formula, symmetry, system, theory, remark, result
Ge1 In2 Mg1 O6, "R3, #146", -, r2SCAN meta-GGA, -, strongest Raman line 206 cm-1; strongest Raman line percent of area 24; strongest Raman line efficiency 47 ×10⁻⁹ per cm per sr; total Raman efficiency 200 ×10⁻⁹ per cm per sr; mean electronic permittivity 3.97
Er1 I3 O9, "P21/c, #14", -, r2SCAN meta-GGA, -, mean electron mass 2.40 m_e
Al1 Hf1 N1, "P4/nmm, #129", -, r2SCAN+rVV10, -, density of states within about 0.2 eV of the Fermi level 0.287 states/eV per atom
Ni1 Pd2 Te2, "Ibam, #72", isolated Si impurity, r2SCAN meta-GGA, it replaces Te, heat of solution at saturation 1.31 eV; change of volume -7.8 Å³ per solute atom